First-principles data

| Formula | Symmetry | Functional | Result |
|---|---|---|---|
| Cs2GeCl3Br | I4mm | r2SCAN meta-GGA | unit cell volume (14 atoms) 494.4 Å³ |
| Na2SeS | P63mc | DFT (PBEsol) | volume of the unit cell (8 atoms) 185.6 Å³ |
| columbite cobalt niobate | - | r2SCAN+U | cell volume 410.4 Å³; number of atoms in the cell 36 |
| W2MoCo2Ni7 | C2/m | CHGNet 0.3.0 (machine-learned potential) | unit cell volume 283.5 Å³; number of formula units Z 2 |
| PtPd2Cu | Cmmm | EAM (force field) | cell volume V (8 atoms) 111.1 Å³; volume per atom 13.89 Å³ |
| Ba2InO3Cl | P4/nmm | r2SCAN+rVV10 | unit cell volume 266.3 Å³; number of atoms in the cell 14 |
| BaNiTeO6 | P312 | r2SCAN+U | unit cell volume 129.0 Å³; number of atoms in the cell 9; volume per atom 14.33 Å³ |
| Ge3P4 | P-43m | MACE-MPA-0 (machine-learned potential) | cell volume (Z = 1) 145.8 Å³ |
| YRh2GeAs | I4mm | HSE06 hybrid DFT | volume of the unit cell 171.1 Å³; number of atoms in the cell 10 |
| LiCaP | Pnma | LAK | volume of the unit cell 228.2 Å³; number of atoms in the cell 12; volume per atom 19.02 Å³ |
| Ni21Sn2B20 | I4/mmm | r2SCAN meta-GGA | unit-cell volume (Z = 2) 743.9 Å³ |
| rhombohedral tricalcium silicate | - | PET-OMAD-S+D3(BJ) (machine-learned potential) | cell volume V (hexagonal axes) 1065 Å³; number of atoms in the cell 81 |
| ordered PbHf0.75Ti0.25O3 | Pc | r2SCAN meta-GGA | volume of the unit cell (40 atoms) 556.4 Å³ |
| Mg3CdGe4O8 | Pm | MACE-MPA-0 (machine-learned potential) | cell volume V 242.7 Å³; number of formula units Z 1 |
| Na2PuF8 | I4/mmm | r2SCAN meta-GGA | unit cell volume (Z = 2) 313.9 Å³; volume per atom 14.27 Å³ |
| KI2 | C2/m | DFT (PBEsol) | volume of the conventional unit cell 555.4 Å³; number of formula units Z 4 |
| LaRu2SiAs | I4mm | HSE06 hybrid DFT | conventional cell volume (10 atoms) 179.0 Å³ |
| gallium sesquisulfide | Imm2 | r2SCAN+rVV10 | volume of the conventional unit cell 903.0 Å³; number of atoms in the cell 30 |
| TiV | Cmmm | DFT-LDA | volume of the conventional unit cell (Z = 2) 56.16 Å³ |
| Ni3CuBe2 | P4/mmm | r2SCAN meta-GGA | cell volume (Z = 1) 56.34 Å³ |
| VCd | P21/m | DFT (PBEsol) | unit cell volume 66.66 Å³; number of atoms in the cell 4 |
| trinickel silicide | Fm-3m | r2SCAN meta-GGA | unit-cell volume 167.9 Å³; number of formula units Z 4; volume per atom 10.49 Å³ |
| ordered Si0.5Sn0.5 | Fm-3m | r2SCAN+D3(BJ)-ATM | cell volume V 174.7 Å³; number of atoms in the cell 8 |
| CuSnAs2 | I-42d | r2SCAN meta-GGA | volume of the conventional unit cell 380.7 Å³; number of atoms in the cell 16 |
| dimolybdenum trisulfide | P21/m | PET-OMat-S (machine-learned potential) | volume of the conventional unit cell (10 atoms) 166.6 Å³; volume per atom 16.66 Å³ |
| SnMgSi2N4 | Cm | r2SCAN meta-GGA | unit cell volume (16 atoms) 191.6 Å³; volume per atom 11.98 Å³ |
| BaGa2Se4 | Cccm | r2SCAN meta-GGA | unit cell volume (28 atoms) 823.6 Å³; volume per atom 29.41 Å³ |
| Gd2Cu2O2TeSe | P4mm | r2SCAN meta-GGA | unit cell volume (8 atoms) 142.6 Å³ |
| LiAlHf2O6 | Pmm2 | SevenNet-l3i5 (machine-learned potential) | cell volume 129.0 Å³; number of formula units Z 1 |
| Al3GaN4 | Pm-3m | DFT (PBEsol) | volume of the conventional unit cell 68.81 Å³; number of formula units Z 1 |
| ordered V3As0.5P0.5 | Pm-3 | r2SCAN meta-GGA | volume of the conventional unit cell 100.8 Å³; number of atoms in the cell 8 |
| Ni6Ge2Si | P-6 | DFT (PBEsol) | cell volume (9 atoms) 101.4 Å³ |